Calculated properties

formula & symmetry & method & result \\
\hline
trigonal W2TiS2Se2Te2 & P3m1 & r²SCAN+D3(BJ) & conventional cell volume (Z = 1) 196.0 Å³ \\
tetragonal TlLaTiO4 & P4/nmm & r²SCAN+rVV10 & unit-cell volume (14 atoms) 208.3 Å³ \\
trigonal Cd3Zn3TeS2Se3 & P31m & Stillinger-Weber (force field) & conventional cell volume (Z = 1) 301.3 Å³ \\
HfZrO4 & C2/m & MACE-MPA-0+D3(BJ) (machine-learned potential) & unit cell volume 263.7 Å³; number of atoms in the cell 24 \\
rhombohedral TlSr2TaO6 & R-3 & r²SCANh & cell volume (hexagonal axes) 417.9 Å³; number of formula units Z 3; volume per atom 13.93 Å³ \\
CaAu2InS4 & I-42m & r2SCAN & unit cell volume (Z = 2) 349.4 Å³ \\
alpha-cristobalite GeO2 & P41212 & r²SCAN-L & unit cell volume (12 atoms) 171.7 Å³; volume per atom 14.31 Å³ \\
triclinic Cs16Li16Co7O27(BO3)(O2) & P1 & r²SCAN+U & unit-cell volume 1196 Å³; number of formula units Z 1 \\